Computed values

orthorhombic perovskite sodium magnesium hydride by r2SCAN -> bulk modulus B_0 41 GPa